Computed values

Q: What does PBEsol+DMFT give for Mo₂As₃ (space group C2/m) (-1% uniaxial strain along [001])?
A: The Sommerfeld coefficient γ is 5.705 mJ/(mol K²).

Task: estimate the PBEsol+DMFT result for Heusler TiCo2Al (space group Fm-3m).
Answer: Sommerfeld coefficient γ 17.584 mJ/(mol K²)

Task: estimate the DFT (r2SCAN) result for Fe₃Ir₄Al₈ (space group Pm3̄m).
Answer: E_above_hull 18 meV atom⁻¹, atomisation energy per atom 5.45 eV per atom, DOS at the Fermi level 0.34 per eV per atom, Sommerfeld parameter γ from the bare DOS at EF 11.9 mJ/(mol K²), ρ_calc 9.51 g cm⁻³ and energy of formation including the spin-orbit interaction -0.691 eV per atom

Task: estimate the DFT (r2SCAN) result for Ag6ZnSn (space group Amm2).
Answer: E_above_hull 41 meV atom⁻¹, atomisation energy per atom 2.72 eV per atom, DOS at the Fermi level 0.27 per eV per atom, Sommerfeld parameter γ from the bare DOS at EF 5.20 mJ/(mol K²), ρ_calc 9.76 g cm⁻³ and energy of formation including the spin-orbit interaction 0.027 eV per atom

Q: What does DFT (r2SCAN) give for Ca₃Ni₂Sn₄ (space group C2/m)?
A: The E_above_hull is 20 meV atom⁻¹, the atomisation energy per atom is 3.72 eV per atom, the DOS at the Fermi level is 0.48 per eV per atom, the Sommerfeld parameter γ from the bare DOS at EF is 10.26 mJ/(mol K²), the ρ_calc is 5.52 g cm⁻³ and the energy of formation including the spin-orbit interaction is -0.544 eV per atom.

Task: estimate the DFT (r2SCAN) result for YPtZn₂Al (space group Imm2).
Answer: E_above_hull 83 meV atom⁻¹, atomisation energy per atom 3.99 eV per atom, DOS at the Fermi level 0.48 per eV per atom, Sommerfeld parameter γ from the bare DOS at EF 5.65 mJ/(mol K²), ρ_calc 8.08 g cm⁻³ and energy of formation including the spin-orbit interaction -0.718 eV per atom

Task: estimate the PBEsol+DMFT result for RuSn₂ (space group I4/mcm).
Answer: Sommerfeld coefficient γ 4.884 mJ/(mol K²)

Q: What does PBEsol+DMFT give for LaNiO2 (space group P4/mmm) (+2.4% uniaxial strain along [001], other dimensions held)?
A: The Sommerfeld coefficient γ is 28.608 mJ/(mol K²).

Q: What does PBEsol+DMFT give for the (100) surface of Zr2MoGe2 (space group P4/mbm) (10.2 Å film)?
A: The Sommerfeld coefficient γ is 12.875 mJ/(mol K²).

Q: What does PBEsol+DMFT give for ScPdNS (space group P4/mmm) (on the lattice of ScNiNS)?
A: The Sommerfeld coefficient γ is 2.432 mJ/(mol K²).

Task: estimate the DFT (r2SCAN) result for Ba₄Zn (space group I4/mmm).
Answer: E_above_hull 7 meV atom⁻¹, atomisation energy per atom 2.01 eV per atom, DOS at the Fermi level 0.97 per eV per atom, Sommerfeld parameter γ from the bare DOS at EF 11.40 mJ/(mol K²) and ρ_calc 3.89 g cm⁻³

Task: estimate the r2SCAN+U result for Cu₂FeTi₃(PO₄)₆ (space group P1).
Answer: E_above_hull 17 meV atom⁻¹, DOS at the Fermi level 0.27 per eV per atom, Sommerfeld parameter γ from the bare DOS at EF 22.7 mJ/(mol K²) and ρ_calc 3.35 g cm⁻³

Q: What does DFT (r2SCAN) give for Pt9InSb2 (space group P4/mmm)?
A: The E_above_hull is 73 meV atom⁻¹, the atomisation energy per atom is 5.14 eV per atom, the DOS at the Fermi level is 0.34 per eV per atom, the Sommerfeld parameter γ from the bare DOS at EF is 9.6 mJ/(mol K²), the ρ_calc is 17.77 g cm⁻³ and the energy of formation including the spin-orbit interaction is -0.220 eV per atom.

Q: What does DFT (r2SCAN) give for Ba₂Au₄In₃Bi (space group P4̄m2)?
A: The E_above_hull is 65 meV atom⁻¹, the atomisation energy per atom is 3.35 eV per atom, the DOS at the Fermi level is 0.61 per eV per atom, the Sommerfeld parameter γ from the bare DOS at EF is 14.3 mJ/(mol K²), the ρ_calc is 9.83 g cm⁻³ and the energy of formation including the spin-orbit interaction is -0.620 eV per atom.

Task: estimate the DFT (r2SCAN) result for AgIr₃O₉ (space group P2₁/m).
Answer: E_above_hull 95 meV atom⁻¹, atomisation energy per atom 4.43 eV per atom, DOS at the Fermi level 0.56 per eV per atom, Sommerfeld parameter γ from the bare DOS at EF 17.2 mJ/(mol K²), ρ_calc 9.18 g cm⁻³ and energy of formation including the spin-orbit interaction -0.629 eV per atom

Q: What does DFT (r2SCAN) give for Fr₂KZnF₆ (space group Fm3̄m)?
A: The E_above_hull is 0.0 meV atom⁻¹, the DOS at the Fermi level is 0.88 per eV per atom, the Sommerfeld parameter γ from the bare DOS at EF is 20.7 mJ/(mol K²), the ρ_calc is 5.84 g cm⁻³ and the energy of formation including the spin-orbit interaction is -2.611 eV per atom.

Q: What does DFT (r2SCAN) give for EuZrSe3 (space group Pnma)?
A: The E_above_hull is 8 meV atom⁻¹, the atomisation energy per atom is 4.96 eV per atom, the DOS at the Fermi level is 0.43 per eV per atom, the Sommerfeld parameter γ from the bare DOS at EF is 5.05 mJ/(mol K²) and the ρ_calc is 6.29 g cm⁻³.

Q: What does DFT (r2SCAN) give for ScHf₃Sn₂C₂ (space group P3m1)?
A: The E_above_hull is 46 meV atom⁻¹, the atomisation energy per atom is 6.45 eV per atom, the DOS at the Fermi level is 0.33 per eV per atom, the Sommerfeld parameter γ from the bare DOS at EF is 6.16 mJ/(mol K²), the ρ_calc is 9.97 g cm⁻³ and the energy of formation including the spin-orbit interaction is -0.839 eV per atom.

Q: What does DFT (r2SCAN) give for Ta₅VRu₄ (space group P4/mmm)?
A: The E_above_hull is 56 meV atom⁻¹, the atomisation energy per atom is 7.32 eV per atom, the DOS at the Fermi level is 0.55 per eV per atom, the Sommerfeld parameter γ from the bare DOS at EF is 12.9 mJ/(mol K²), the ρ_calc is 14.38 g cm⁻³ and the energy of formation including the spin-orbit interaction is -0.361 eV per atom.

Task: estimate the PBEsol+DMFT result for CaMgRh₂Ge₂ (space group P3̄m1).
Answer: Sommerfeld coefficient γ 7.764 mJ/(mol K²)

Q: What does r2SCAN+U give for Sr3Fe2PdO9 (space group P-3m1)?
A: The E_above_hull is 35 meV atom⁻¹, the DOS at the Fermi level is 0.30 per eV per atom, the Sommerfeld parameter γ from the bare DOS at EF is 10.5 mJ/(mol K²) and the ρ_calc is 5.91 g cm⁻³.

Q: What does r2SCAN+rVV10 give for AuCrTe₄ (space group P2/m)?
A: The CV at 50 K is 68.4 J/(mol K), the CV at 100 K is 114.0 J/(mol K), the CV at 200 K is 138.6 J/(mol K), the CV at 298 K is 144.6 J/(mol K), the CV at 600 K is 148.2 J/(mol K) and the CV at 1000 K is 149.4 J/(mol K).

Task: estimate the r2SCAN+rVV10 result for RbCaAs (space group P4/nmm).
Answer: CV at 50 K 35.4 J/(mol K), CV at 100 K 57.0 J/(mol K), CV at 200 K 69.3 J/(mol K), CV at 298 K 72.3 J/(mol K), CV at 600 K 74.1 J/(mol K) and CV at 1000 K 74.7 J/(mol K)

Q: What does DFT (r2SCAN) give for CaMgAu₄ (space group P6/mmm)?
A: The E_above_hull is 82 meV atom⁻¹, the atomisation energy per atom is 3.46 eV per atom, the DOS at the Fermi level is 0.32 per eV per atom, the Sommerfeld parameter γ from the bare DOS at EF is 4.56 mJ/(mol K²), the ρ_calc is 11.37 g cm⁻³ and the energy of formation including the spin-orbit interaction is -0.549 eV per atom.

Task: estimate the PBEsol+DMFT result for WCo₅ (space group Amm2).
Answer: Sommerfeld coefficient γ 50.058 mJ/(mol K²)

Q: What does PET-OMAD-S (machine-learned potential) give for CuGaTeSe (space group Cc)?
A: The average linear thermal expansion coefficient at 300 K is 8.889 10⁻⁶/K, the Grüneisen coefficient at a temperature of 300 K is 0.961, the heat capacity Cp at 300 K is 96.08 J/(mol K) and the entropy at 298.15 K is 156.40 J/(mol K).

Task: estimate the DFT (r2SCAN) result for ScPtSi (space group Pnma).
Answer: CV at 50 K 18.0 J/(mol K), CV at 100 K 41.1 J/(mol K), CV at 200 K 61.5 J/(mol K), CV at 298 K 68.1 J/(mol K), CV at 600 K 73.2 J/(mol K) and CV at 1000 K 74.1 J/(mol K)

Q: What does DFT (r2SCAN) give for Dy2Zn17 (space group R-3m)?
A: The E_above_hull is 0.0 meV atom⁻¹, the DOS at the Fermi level is 0.21 per eV per atom, the Sommerfeld parameter γ from the bare DOS at EF is 9.3 mJ/(mol K²) and the ρ_calc is 8.16 g cm⁻³.

Q: What does PBEsol+DMFT give for A15 vanadium-gallium (V3Ga)?
A: The Sommerfeld coefficient γ is 31.708 mJ/(mol K²).
Experimentally, it has a Sommerfeld coefficient of 96.8 mJ/(mol K²).

Task: estimate the DFT (r2SCAN) result for Ti₂MoPd (space group P4/mmm).
Answer: E_above_hull 0.0 meV atom⁻¹, atomisation energy per atom 5.20 eV per atom, DOS at the Fermi level 0.61 per eV per atom, Sommerfeld parameter γ from the bare DOS at EF 5.80 mJ/(mol K²) and ρ_calc 7.92 g cm⁻³

Task: estimate the DFT (r2SCAN) result for Y₃NbN₄ (space group Cmmm).
Answer: E_above_hull 72 meV atom⁻¹, atomisation energy per atom 6.48 eV per atom, DOS at the Fermi level 0.23 per eV per atom, Sommerfeld parameter γ from the bare DOS at EF 4.40 mJ/(mol K²) and ρ_calc 6.48 g cm⁻³

Task: estimate the PBEsol+DMFT at 600 K with a fixed double counting result for Ti₃C₂N (space group Immm).
Answer: DMFT magnetic-ion character of the band-edge states (lesser of the two edge values, 0 if there is no gap or a broad band defines it) 0.00 % and electronic heat capacity coefficient by DMFT 3.90 mJ/(mol K²)